Crystal & Symmetry & System & Method & Remark & Result & experiment \\
\hline
largely disordered Sc3V on amorphous HfSiO4 with 2 O/nm² between them & - & - & r2SCAN & a learned potential made the glass; this method failed its lab check & effective metal work function 4.005 eV & - \\
chalcopyrite CuAlS2 & I-42d & - & r2SCAN & - & bulk modulus K 88 GPa & bulk modulus = 94 GPa (chalcopyrite) \\
CeCrS$_{3}$ & Pnma & temp. 300 K & r2SCAN & - & lattice contribution to the thermal conductivity along a within one grain of size 100 nm 1.9 W/m·K; b-axis κ$_{ph}$ within one 100 nm crystallite 5.8 W/m·K; lattice thermal conductivity κ$_{L}$ of an individual 100 nm crystallite along the c axis 2.0 W/m·K & - \\
ErAu$_{2}$Sn & I4/mmm & - & HSE06 & - & net magnetic moment μ 0.8 μB per atom & - \\
MnGaAl & P4$_{2}$/mmc & (001) facet, GaAl-terminated, with Mn beneath & r2SCAN & - & work function φ 3.8 eV & - \\
half-Heusler YPdBi & F-43m & (100) facet, terminated by a half-occupied layer of Pd, with YBi beneath, from the bulk band edges & HSE06 & - & surface electron affinity χ 3.3 eV & - \\
Zr$_{4}$FeRh & I422 & - & r2SCAN & - & ε$_{2}$^inter(0.5 eV) 114; ε$_{2}$^inter(0.75 eV) 78; ε$_{2}$^inter(1 eV) 54; ε$_{2}$^inter(1.25 eV) 42; ε$_{2}$^inter(1.5 eV) 33; ε$_{2}$^inter(2 eV) 21 & - \\
Ca$_{4}$Ag$_{2}$ZnGa & R-3m & - & r2SCAN & - & ΔH$_{f}$ -0.3 eV/atom & - \\
AlSiSe & R-3m & - & r²SCAN+rVV10 & - & Al-projected mean phonon frequency 295 cm^-1; Si-projected mean phonon frequency 333 cm^-1; Se-projected mean phonon frequency 146 cm^-1 & - \\
ZrPdAl & P-62c & - & r2SCAN & - & single-crystal elastic constant C11 227 GPa; single-crystal elastic constant C12 93.4 GPa; single-crystal elastic constant C13 124 GPa; single-crystal elastic constant C33 178 GPa; single-crystal elastic constant C44 82.5 GPa & - \\
β-CoSO$_{4}$ & - & - & r²SCANh & - & net magnetic moment μ 0.0 μB per atom & - \\
LiVSi$_{2}$O$_{6}$ & C2/c & - & r²SCAN+U & - & per-atom electron population of the occupied V(3d) states 3.1; normalized first moment of the occupied V 3d projected density of states about the VBM -2.14 eV; per-atom electron population of the occupied Si(3p) states 0.9; normalized first moment of the occupied Si 3p projected density of states about the VBM -6.25 eV; per-atom electron population of the occupied O(2p) states 5.2; normalized first moment of the occupied O 2p projected density of states about the VBM -4.45 eV & - \\
Er$_{6}$Ni$_{2}$Sn & Immm & - & r2SCAN & - & single-crystal elastic constant C11 103 GPa; single-crystal elastic constant C12 36.9 GPa; single-crystal elastic constant C13 55.4 GPa; single-crystal elastic constant C22 103 GPa; single-crystal elastic constant C23 43.8 GPa; single-crystal elastic constant C33 103 GPa & - \\
α-Sn & Fd-3m & - & r²SCAN with spin–orbit coupling & The undoped crystal's own electrons and holes change the coefficient by 10 μV/K or more up to 10¹⁹ per cm³ at 300 K, up to 10²⁰ at 600 K and up to 10²⁰ at 900 K, and the second set's often at heavier doping and lower temperature too. Those values, of which some even have their sign reversed, hang on the overlap, and on giving electrons and holes the same relaxation time. r2SCAN can close a real gap. HSE06 gives these bands no gap & intrinsic conductivity per unit relaxation time (σ/τ) at T = 300 K 9.9 ×10¹⁸ per Ω m s; intrinsic conductivity per unit relaxation time (σ/τ) at T = 600 K 14 ×10¹⁸ per Ω m s; intrinsic conductivity per unit relaxation time (σ/τ) at T = 900 K 19 ×10¹⁸ per Ω m s & - \\
Ti$_{2}$Ni$_{2}$Cu$_{2}$InGa & P-4m2 & - & r2SCAN & - & unscreened free-electron (Drude) plasma energy 3.10 eV; smallest eigenvalue of the unscreened plasma frequency tensor 2.94 eV; lowest plasmon excitation energy 14.50 eV; solar absorptance of an opaque sample 49 %; VLT (10 nm film) 29 %; hyperbolic spectral bandwidth Δ(ħω) 0.00 eV & - \\
RuB2 on InGaP2(001) & - & - & r²SCAN with HSE06 band edges & this method failed its lab check & Schottky barrier height for electrons 0.90 eV; Schottky barrier height for holes 0.84 eV & - \\